{"compound": "Yb5Ag3", "space_group": "I4/mcm", "method": "r2SCAN", "interband part of Im ε(ω) at a photon energy of 0.5 eV": 93, "interband part of Im ε(ω) at a photon energy of 0.75 eV": 59, "interband part of Im ε(ω) at a photon energy of 1 eV": 42, "interband part of Im ε(ω) at a photon energy of 1.25 eV": 29, "interband part of Im ε(ω) at a photon energy of 1.5 eV": 23, "interband part of Im ε(ω) at a photon energy of 2 eV": 13}
{"compound": "Ca4AuInN2", "space_group": "Amm2", "method": "r2SCAN", "interband part of Im ε(ω) at a photon energy of 0.5 eV": 24, "interband part of Im ε(ω) at a photon energy of 0.75 eV": 17, "interband part of Im ε(ω) at a photon energy of 1 eV": 16, "interband part of Im ε(ω) at a photon energy of 1.25 eV": 12, "interband part of Im ε(ω) at a photon energy of 1.5 eV": 11, "interband part of Im ε(ω) at a photon energy of 2 eV": 8.8}
{"compound": "VNi2P3", "space_group": "Pmc2_1", "method": "r2SCAN", "interband part of Im ε(ω) at a photon energy of 3 eV": 15, "interband part of Im ε(ω) at a photon energy of 5 eV": 14}
{"compound": "Zr3Se", "space_group": "Pnma", "method": "r2SCAN", "interband part of Im ε(ω) at a photon energy of 3 eV": 16, "interband part of Im ε(ω) at a photon energy of 5 eV": 7.5}